Simulation summary

TlI (Fm3̄m, cubic)
functional: PET-OMAD-S (machine-learned potential)
volume of the conventional unit cell (8 atoms): 324.6 Å³

LaSc₅Al₄ (P4/mmm, tetragonal)
functional: DFT (PBEsol)
conventional cell volume (10 atoms): 207.1 Å³

CaMg₂Cd₃ (P4/mmm, tetragonal)
functional: DFT (PBEsol)
unit cell volume: 134.9 Å³
number of formula units Z: 1
volume per atom: 22.49 Å³

HfSi3O8 (C2)
functional: DFT (PBE)
volume of the unit cell (Z = 2): 439.3 Å³